DFT results

DFT (LDA) run on tolbachite (copper dichloride), free-standing 2D crystal, 2 ML finished: surface electron affinity = 6.5 eV
DFT-HSE06 run on C12H10MgO5S (010) (C2/c), terminated by 2 H, with C2H2 beneath, from the bulk band edges finished: surface electron affinity = 1.2 eV
DFT-HSE06 run on Sr2MgBiSb (010) (Cmc21), Sr-terminated, with Sb beneath, from the bulk band edges finished: surface electron affinity = 2.0 eV
DFT-r2SCAN run on α-cristobalite GeO2 (P41212), (001) surface, 9.0 Å film finished: surface electron affinity = 5.6 eV
r2SCAN+U run on Sr2MnZrO6 (311) (Fm-3m), terminated by 2 O (out of SrO3), with Zr beneath, from the bulk band edges finished: surface electron affinity = 4.2 eV
DFT-r2SCAN run on MgHN (110) (Ama2), slab thickness = 3.5 Å finished: surface electron affinity = 2.3 eV
DFT-HSE06 run on La6RhGe2S14 (010) (P1), S-terminated, with S and La beneath, from the bulk band edges finished: surface electron affinity = 3.6 eV
DFT-HSE06 run on Mn2AlO6 (10-10) (P-31m), slab thickness = 16.3 Å (remark: doubtful) finished: surface electron affinity = 6.6 eV
DFT-PBEsol run on CsRb4I5 (Immm), (001) surface, 13.0 Å film finished: surface electron affinity = 1.7 eV
DFT-r2SCAN run on barium hafnium sulfide (001) (Pnma), terminated by 2 S, with S beneath, from the bulk band edges finished: surface electron affinity = 4.7 eV
DFT-HSE06 run on K5AuP2 (0001) (P63/mmc), K-terminated, with P beneath, from the bulk band edges finished: surface electron affinity = 0.8 eV
DFT-HSE06 run on KVO3 (Pbcm), (010) surface, ending in O over K, from the bulk band edges finished: surface electron affinity = 3.2 eV
DFT-r2SCAN run on Ba3Fe2O5Te (101) (P4/mmm), terminated by a half layer of BaTe, with O beneath, from the bulk band edges finished: surface electron affinity = 3.0 eV
HISS run on pyrite-type iron ditelluride (001), slab thickness = 6.2 Å (remark: doubtful: this k-mesh is coarse for a metal) finished: surface electron affinity = 3.9 eV
r2SCAN+rVV10 run on YSc2In3Se6 (C2/m), (001) surface, ending in half a plane of In over 3 Se, from the bulk band edges finished: surface electron affinity = 3.3 eV